Simulation summary

According to r²SCAN+rVV10, trigonal PtWCl6 (space group P-3, No. 147) (remark: the magnetic order is undecided) has a largest atomic magnetic moment of 0.59 Bohr magnetons, a volume magnetization μ_0M of 0.02 T, an abs(P(E_F)) of 64 % and an energy of the lowest non-ferromagnetic order relative to the ferromagnetic state of 0.0 meV per magnetic atom.
According to r²SCAN+U, spessartine garnet Mn3Al2Si3O12 (remark: the magnetic order is undecided) has a largest atomic magnetic moment of 4.36 Bohr magnetons, a volume magnetization μ_0M of 0.00 T and an energy of the lowest non-ferromagnetic order relative to the ferromagnetic state of -3 meV per magnetic atom.
At the r²SCAN+U level, orthorhombic Ba16LaCu7TaTe7O48 (space group Cmmm, No. 65) (remark: the magnetic order is undecided) shows a largest atomic magnetic moment of 0.73 Bohr magnetons, a volume magnetization μ_0M of 0.01 T and an energy of the lowest non-ferromagnetic order relative to the ferromagnetic state of -14 meV per magnetic atom.
At the r2SCAN level, orthorhombic Au2Hf2O5 (space group Pmn2_1, No. 31) (remark: the magnetic order is undecided) shows a largest atomic magnetic moment of 0.08 Bohr magnetons, a volume magnetization μ_0M of 0.01 T, an abs(P(E_F)) of 42 % and an energy of the lowest non-ferromagnetic order relative to the ferromagnetic state of 3 meV per magnetic atom.
At the r2SCAN level, Mn2Pt9Sb (space group P4/mmm) shows a largest atomic magnetic moment of 4.13 Bohr magnetons, a volume magnetization μ_0M of 0.00 T, an abs(P(E_F)) of 0.00 % and an energy of the lowest non-ferromagnetic order relative to the ferromagnetic state of -4 meV per magnetic atom.
According to r2SCAN, TaFe2Rh (space group P4/nmm) (remark: the magnetic order is undecided) has a largest atomic magnetic moment of 2.98 Bohr magnetons, a volume magnetization μ_0M of 1.03 T, an abs(P(E_F)) of 5 % and an energy of the lowest non-ferromagnetic order relative to the ferromagnetic state of 1 meV per magnetic atom.
According to r2SCAN, cubic La3Tl (space group Pm-3m, No. 221) (remark: the magnetic order is undecided) has a largest atomic magnetic moment of 0.23 Bohr magnetons, a volume magnetization μ_0M of 0.09 T, an abs(P(E_F)) of 17 % and an energy of the lowest non-ferromagnetic order relative to the ferromagnetic state of 3.4 meV per magnetic atom.
At the r2SCAN level, monoclinic Sc7N (space group P2_1, No. 4) shows a largest atomic magnetic moment of 0.51 Bohr magnetons, a volume magnetization μ_0M of 0.34 T and an abs(P(E_F)) of 1 %.
According to r2SCAN, Sc2Ge (space group Pmma) (remark: the magnetic order is undecided) has a largest atomic magnetic moment of 0.18 Bohr magnetons, a volume magnetization μ_0M of 0.00 T, an abs(P(E_F)) of 0.00 % and an energy of the lowest non-ferromagnetic order relative to the ferromagnetic state of -4 meV per magnetic atom.
According to r²SCAN+U, magnesioferrite (MgFe2O4) has a largest atomic magnetic moment of 4.03 Bohr magnetons, a volume magnetization μ_0M of 0.00 T and an energy of the lowest non-ferromagnetic order relative to the ferromagnetic state of -2.3 meV per magnetic atom. Experimentally, MgFe2O4 (Fd-3m) has an ordered moment of 3.89 μB (spinel, for Fe, Fe3+ on tetrahedral A site, 14 mol% Mg on A sites, neutron diffraction) and a saturation magnetisation of 0.138 T (spinel, 298 K).
According to r2SCAN, tetragonal Th2TaOs5B2O2 (space group I4/mmm, No. 139) (remark: the magnetic order is undecided) has a largest atomic magnetic moment of 0.21 Bohr magnetons, a volume magnetization μ_0M of 0.03 T, an abs(P(E_F)) of 1 % and an energy of the lowest non-ferromagnetic order relative to the ferromagnetic state of 3 meV per magnetic atom.
At the r²SCAN+rVV10 level, cubic SnNbO3 (space group Fd-3m, No. 227) shows a largest atomic magnetic moment of 0.06 Bohr magnetons, a volume magnetization μ_0M of 0.02 T and an abs(P(E_F)) of 54 %.
According to r2SCAN, monoclinic Na2Mn2S3 (space group C2/c, No. 15) has a largest atomic magnetic moment of 4.07 Bohr magnetons, a volume magnetization μ_0M of 0.00 T and an energy of the lowest non-ferromagnetic order relative to the ferromagnetic state of -211 meV per magnetic atom.
According to r2SCAN, NaCeS2 (space group R-3m) (remark: the magnetic order is undecided) has a largest atomic magnetic moment of 0.99 Bohr magnetons, a volume magnetization μ_0M of 0.12 T and an energy of the lowest non-ferromagnetic order relative to the ferromagnetic state of 0.0 meV per magnetic atom.
At the r²SCAN+rVV10 level, monoclinic CuAsF5 (space group P2_1/m, No. 11) shows a largest atomic magnetic moment of 0.75 Bohr magnetons, a volume magnetization μ_0M of 0.00 T and an energy of the lowest non-ferromagnetic order relative to the ferromagnetic state of -8 meV per magnetic atom.
According to r²SCAN+U, triclinic Cr7IrTa8O32 (space group P1, No. 1) (remark: the magnetic order is undecided) has a largest atomic magnetic moment of 2.44 Bohr magnetons, a volume magnetization μ_0M of 0.07 T and an energy of the lowest non-ferromagnetic order relative to the ferromagnetic state of -1 meV per magnetic atom.